When monoclinic ZrTiSe4 [P2/m] is calculated with rVV10, the conventional cell volume is 145.4 Å³, the number of formula units Z is 1 and the volume per atom is 24.23 Å³.

We ran r²SCAN+rVV10 on tetragonal barium trisulfide [P-42_1m] and found that its unit cell volume is 196.6 Å³ and its number of formula units Z is 2.

When orthorhombic Co3NiB2 [Fmm2] is calculated with PET-OMat-S (machine-learned potential), the cell volume (Z = 4) is 207.8 Å³ and the volume per atom is 8.659 Å³.

When Ca2Pd2Zn [Immm] is calculated with GGA-PBEsol, the unit-cell volume is 206.9 Å³ and the number of atoms in the cell is 10.